VO(SeO3) (P21/c)
functional: r2SCAN+U
elastic stiffness C46: -17.7 GPa

CuMgIn4S8 (R3m)
functional: DFT (r2SCAN)
volume: 21.6 Å^3/atom

CaP7 (P21/c), p-type transport
functional: HSE06+SOC
Seebeck coefficient α for a doping density of 1e+18/cm³ at 300 K: 575 uV/K
Seebeck coefficient α for a doping density of 1e+19/cm³ at 300 K: 378 uV/K
Seebeck coefficient α for a doping density of 1e+20/cm³ at 300 K: 193 uV/K
Seebeck coefficient α for a doping density of 1e+21/cm³ at 300 K: 52 uV/K

PtCu3 (R-3m)
functional: HSE12s
volume: 13.1 Å^3/atom

Pt5Ag4B (Cm)
functional: DFT (r2SCAN)
magnetic moment: 0.00 Bohr magnetons per atom

LaZn3N3 (P63/mmc)
functional: DFT (r2SCAN)
hull distance: 14 meV per atom
crystal binding energy relative to isolated atoms: 3.72 eV per atom
mass per unit volume: 6.72 g/cm³

Cs2AgSbTe4 (Fddd)
functional: DFT (r2SCAN)
mass per unit volume: 4.94 g/cm³
energy relative to competing phases: 39 meV per atom
crystal binding energy relative to isolated atoms: 2.59 eV per atom

LaY2Mg3Ir2Pt (Amm2)
functional: DFT (r2SCAN)
avg. Bader charge (La): 1.30 e
avg. Bader charge (Y): 1.65 e
avg. Bader charge (Mg): 1.45 e
avg. Bader charge (Ir): -2.78 e
avg. Bader charge (Pt): -3.37 e

CaHg2Zn2S5 (R3m)
functional: DFT (r2SCAN)
mass per unit volume: 5.039 g/cm³
mean nearest-neighbour distance: 2.438 Å
a-axis lattice constant: 4.051 Å
unit-cell edge length c: 50.94 Å
average distance from the Ca site to its 4 nearest neighbors: 2.645 Å

Yb2Pd3Ge5 (Ibam)
functional: DFT (r2SCAN)
elastic stiffness C11: 153 GPa
elastic stiffness C12: 89.8 GPa
elastic stiffness C13: 73.7 GPa
elastic stiffness C22: 147 GPa
elastic stiffness C23: 85.7 GPa
elastic stiffness C33: 133 GPa

MgBe2Se3 (Cc), calculated at 300 K
functional: DFT (r2SCAN)
lattice thermal conductivity (κ_l) along [100]: 20 W m-1 K-1
lattice contribution to the b-axis thermal conductivity: 19 W m-1 K-1
lattice thermal conductivity along the c axis: 19 W m-1 K-1

HfSe2 (R-3m), holes
functional: HSE06+SOC
maximum PF/τ at 300 K with a Seebeck coefficient of at least 100 μV/K in magnitude: 4.8 ×10¹⁰ W/(m K² s)

Y3Cu2Sn4 (C2/m)
functional: DFT (r2SCAN)
NN Cu–Sn separation: 2.50 Å
NN Y–Cu separation: 2.98 Å

LaIn2AuO6 (P-1)
functional: hybrid DFT (HSE06)
remark: doubtful
conduction-band effective mass: 1.30 m_e

α-BeSO4
functional: DFT (r2SCAN)
electron Fröhlich parameter α_e: 1.63
electron polaron binding energy: 195 meV
electron polaron mass: 0.81 m_e
mean energy of the longitudinal polar phonons: 117 meV

Cr2O(PO4) (C2/c)
functional: r2SCAN+U
Λ_50 (r2SCAN+U phonon BTE, 300 K): 19.7 nm
r2SCAN+U BTE 4ph share of heat-carrying phonon scattering at T = 300 K: 22.7 %
r2SCAN+U lattice thermal conductivity at 300 K for a grain size of 50 nm, normalized to the bulk value: 63.5 %

BaCa2Au2 (I4/mmm)
functional: DFT (r2SCAN)
interband imaginary permittivity ε″ at 0.5 eV: 42
interband imaginary permittivity ε″ at 0.75 eV: 42
interband imaginary permittivity ε″ at 1 eV: 38
interband imaginary permittivity ε″ at 1.25 eV: 31
interband imaginary permittivity ε″ at 1.5 eV: 21
interband imaginary permittivity ε″ at 2 eV: 7.5

Hf3Nb3Sn2 (R32)
functional: DFT (r2SCAN)
interband imaginary permittivity ε″ at 3 eV: 15
interband imaginary permittivity ε″ at 5 eV: 10

hexagonal tungsten bronze-type AlF3, Ti_Al center, 8d site (0.25, 0.25, 0)
functional: r2SCAN with HSE06 band edges
N_unpaired (q = +1): 0.00
N_unpaired (q = 0): 1
N_unpaired (q = -1): 2

Hg2Ta2O7 (Fd-3m), neutral O vacancy
functional: r2SCANh
total magnetic moment difference (cell with one vacancy minus perfect cell): 0.00 Bohr magnetons

ScAgZnAl (F-43m), +1% biaxial strain in the (001) plane
functional: OFR2
volume: 16.7 Å^3/atom

Ca4Ag2ZnIn (R-3m)
functional: DFT (r2SCAN)
ΔE_f: -0.33 eV per atom

Hf2PtP (P21/m)
functional: DFT (r2SCAN)
NN Pt–P separation: 2.52 Å
NN Hf–P separation: 2.63 Å
NN Hf–Pt separation: 2.70 Å

RbCrV3O8 (Cm)
functional: r2SCAN+U
incompressibility: 158 GPa

NbW3S2Se6 (P-6m2)
functional: rev-vdW-DF2
mean density of states in a window of roughly ±0.4 eV centred on E_F: 0.210 states/eV per atom

Ba2AlTe4 (P21/m)
functional: DFT (r2SCAN)
a-axis lattice constant: 8.148 Å
b: 6.805 Å
unit-cell edge length c: 9.922 Å

K2Ce(NO3)6 (P21/c)
functional: DFT (r2SCAN)
band gap pressure coefficient: 23.7 meV/GPa
theoretical volumetric deformation potential of the energy gap: -0.49 eV
theoretical slope of the minimum direct gap vs. ln(V/V_0): -0.49 eV
inverse volume compressibility: 20.5 GPa

Ta4AlW5 (P4/mmm)
functional: DFT (PBEsol)
mean density of states in a window of roughly ±0.2 eV centred on E_F: 0.725 states/eV per atom

ScNi3P2 (C2/m)
functional: DFT (r2SCAN)
avg. Bader charge (Sc): 1.65 e
avg. Bader charge (Ni): -0.02 e
avg. Bader charge (P): -0.79 e

MoNbRu4Co2 (Pmm2)
functional: SevenNet-0 (machine-learned potential)
incompressibility: 230 GPa

chalcopyrite CuAlS2 (I-42d), (110) plane strained biaxially by +1%
functional: DFT (PBEsol)
median energy of optical excitations: 5.897 eV
elastic strain energy: 1.690 meV per atom
avg. in-plane stress (+ = tension): 1.570 GPa

Ag2Fe2ZrO5 (C2/m)
functional: r2SCAN+U
mass per unit volume: 6.07 g/cm³
energy relative to competing phases: 101 meV per atom
density of states at the Fermi energy: 0.06 per eV per atom